Simulation summary

When BInN2 (P-4m2) is calculated with DFT-PBEsol, the elastic stiffness coefficient c13 is 155.2 GPa, the elastic stiffness coefficient c33 is 429.8 GPa, the elastic stiffness coefficient c44 is 119.3 GPa, the Voigt-Reuss-Hill Poisson ratio ν_VRH is 0.278, the longitudinal acoustic velocity (polycrystalline average) is 7.595 km/s and the vt (polycrystal) is 4.210 km/s. When MoW2 (I4/mmm) (fixed NbW2 cell) is calculated with DFT (LDA), the elastic stiffness coefficient c13 is 168.2 GPa, the elastic stiffness coefficient c33 is 472.9 GPa, the elastic stiffness coefficient c44 is 118.1 GPa, the Voigt-Reuss-Hill Poisson ratio ν_VRH is 0.292, the longitudinal acoustic velocity (polycrystalline average) is 5.251 km/s and the vt (polycrystal) is 2.846 km/s. When TaRhCo2 (P4/mmm) is calculated with DFT-PBEsol, the elastic stiffness coefficient c13 is 198.4 GPa, the elastic stiffness coefficient c33 is 413.1 GPa, the elastic stiffness coefficient c44 is 198.4 GPa, the orientationally averaged unscreened plasma frequency is 4.627 eV, the intraband plasma frequency ωp (E ∥ ab) is 4.557 eV and the unscreened plasma frequency along c is 4.764 eV. When AgFSrTe (P4/nmm) is calculated with DFT-PBEsol, the elastic stiffness coefficient c13 is 42.47 GPa, the elastic stiffness coefficient c33 is 59.97 GPa, the elastic stiffness coefficient c44 is 27.41 GPa, the Voigt-Reuss-Hill Poisson ratio ν_VRH is 0.310, the longitudinal acoustic velocity (polycrystalline average) is 3.607 km/s and the vt (polycrystal) is 1.893 km/s. We ran DFT-PBEsol on CdZn2SSe2 (I-4m2) and found that its elastic stiffness coefficient c13 is 54.75 GPa, its elastic stiffness coefficient c33 is 86.14 GPa, its elastic stiffness coefficient c44 is 31.52 GPa, its Voigt-Reuss-Hill Poisson ratio ν_VRH is 0.335, its longitudinal acoustic velocity (polycrystalline average) is 4.301 km/s and its vt (polycrystal) is 2.141 km/s. We ran DFT-PBEsol on CuIr (P4/mmm) and found that its elastic stiffness coefficient c13 is 228.9 GPa, its elastic stiffness coefficient c33 is 271.0 GPa, its elastic stiffness coefficient c44 is 122.8 GPa, its orientationally averaged unscreened plasma frequency is 7.524 eV, its intraband plasma frequency ωp (E ∥ ab) is 8.051 eV and its unscreened plasma frequency along c is 6.338 eV. We ran DFT-PBE on ScYGaN3 (P3m1) and found that its elastic stiffness coefficient c13 is 92.03 GPa, its elastic stiffness coefficient c33 is 365.1 GPa, its elastic stiffness coefficient c44 is 82.74 GPa, its Voigt-Reuss-Hill Poisson ratio ν_VRH is 0.294, its longitudinal acoustic velocity (polycrystalline average) is 7.292 km/s and its vt (polycrystal) is 3.937 km/s. When stumpflite (PtSb) is calculated with DFT-PBEsol, the elastic stiffness coefficient c13 is 103.7 GPa, the elastic stiffness coefficient c33 is 260.6 GPa, the elastic stiffness coefficient c44 is 29.60 GPa, the orientationally averaged unscreened plasma frequency is 6.479 eV, the intraband plasma frequency ωp (E ∥ ab) is 6.590 eV and the unscreened plasma frequency along c is 6.252 eV. We ran DFT-PBEsol on AlB2P2As (I-4m2) and found that its elastic stiffness coefficient c13 is 74.29 GPa, its elastic stiffness coefficient c33 is 247.7 GPa, its elastic stiffness coefficient c44 is 99.27 GPa, its Voigt-Reuss-Hill Poisson ratio ν_VRH is 0.211, its Vickers hardness (empirical model) is 13.35 GPa and its longitudinal acoustic velocity (polycrystalline average) is 8.397 km/s. When TaTiW2 (P4/mmm) is calculated with DFT-r2SCAN, the elastic stiffness coefficient c13 is 189.9 GPa, the elastic stiffness coefficient c33 is 311.7 GPa, the elastic stiffness coefficient c44 is 65.97 GPa, the orientationally averaged unscreened plasma frequency is 7.944 eV, the intraband plasma frequency ωp (E ∥ ab) is 7.868 eV and the unscreened plasma frequency along c is 8.094 eV. We ran DFT-PBEsol on PtCd (P4/mmm) and found that its elastic stiffness coefficient c13 is 149.5 GPa, its elastic stiffness coefficient c33 is 219.1 GPa, its elastic stiffness coefficient c44 is 76.14 GPa, its Voigt-Reuss-Hill Poisson ratio ν_VRH is 0.348, its longitudinal acoustic velocity (polycrystalline average) is 4.014 km/s and its vt (polycrystal) is 1.937 km/s. We ran DFT-PBEsol on C2SiTa (P-4m2) and found that its elastic stiffness coefficient c13 is 148.5 GPa, its elastic stiffness coefficient c33 is 340.1 GPa, its elastic stiffness coefficient c44 is 63.41 GPa, its orientationally averaged unscreened plasma frequency is 4.688 eV, its intraband plasma frequency ωp (E ∥ ab) is 5.075 eV and its unscreened plasma frequency along c is 3.796 eV. We ran DFT-r2SCAN on AgRu3 (P4/mmm) and found that its elastic stiffness coefficient c13 is 175.2 GPa, its elastic stiffness coefficient c33 is 292.6 GPa, its elastic stiffness coefficient c44 is 123.7 GPa, its orientationally averaged unscreened plasma frequency is 6.930 eV, its intraband plasma frequency ωp (E ∥ ab) is 7.728 eV and its unscreened plasma frequency along c is 4.965 eV. When C2SiW (P-4m2) is calculated with DFT-PBEsol, the elastic stiffness coefficient c13 is 177.8 GPa, the elastic stiffness coefficient c33 is 359.5 GPa, the elastic stiffness coefficient c44 is 71.05 GPa, the orientationally averaged unscreened plasma frequency is 5.747 eV, the intraband plasma frequency ωp (E ∥ ab) is 5.964 eV and the unscreened plasma frequency along c is 5.288 eV. When KTiS2 (P-3m1) is calculated with DFT-PBEsol, the elastic stiffness coefficient c13 is 35.15 GPa, the elastic stiffness coefficient c33 is 139.2 GPa, the elastic stiffness coefficient c44 is 36.40 GPa, the orientationally averaged unscreened plasma frequency is 3.074 eV, the intraband plasma frequency ωp (E ∥ ab) is 3.697 eV and the unscreened plasma frequency along c is 1.004 eV. We ran DFT (LDA) on RbTe2Y (R-3m) and found that its elastic stiffness coefficient c13 is 22.63 GPa, its elastic stiffness coefficient c33 is 56.17 GPa, its elastic stiffness coefficient c44 is 23.85 GPa, its Voigt-Reuss-Hill Poisson ratio ν_VRH is 0.256, its longitudinal acoustic velocity (polycrystalline average) is 3.406 km/s and its vt (polycrystal) is 1.951 km/s. We ran DFT-PBEsol on α-NbPd3 and found that its elastic stiffness coefficient c13 is 178.2 GPa, its elastic stiffness coefficient c33 is 329.1 GPa, its elastic stiffness coefficient c44 is 124.4 GPa, its Voigt-Reuss-Hill Poisson ratio ν_VRH is 0.317, its longitudinal acoustic velocity (polycrystalline average) is 5.584 km/s and its vt (polycrystal) is 2.892 km/s. We ran DFT-PBEsol on Ga2La (P6/mmm) and found that its elastic stiffness coefficient c13 is 39.81 GPa, its elastic stiffness coefficient c33 is 105.4 GPa, its elastic stiffness coefficient c44 is 59.89 GPa, its Voigt-Reuss-Hill Poisson ratio ν_VRH is 0.195, its longitudinal acoustic velocity (polycrystalline average) is 4.722 km/s and its vt (polycrystal) is 2.907 km/s. When CHf2O (R-3m) is calculated with DFT-PBEsol, the elastic stiffness coefficient c13 is 146.3 GPa, the elastic stiffness coefficient c33 is 345.8 GPa, the elastic stiffness coefficient c44 is 133.0 GPa, the orientationally averaged unscreened plasma frequency is 6.047 eV, the intraband plasma frequency ωp (E ∥ ab) is 6.889 eV and the unscreened plasma frequency along c is 3.847 eV. We ran DFT-r2SCAN on GeMoW (R3m) and found that its elastic stiffness coefficient c13 is 150.1 GPa, its elastic stiffness coefficient c33 is 386.0 GPa, its elastic stiffness coefficient c44 is 40.70 GPa, its orientationally averaged unscreened plasma frequency is 3.905 eV, its intraband plasma frequency ωp (E ∥ ab) is 4.146 eV and its unscreened plasma frequency along c is 3.371 eV.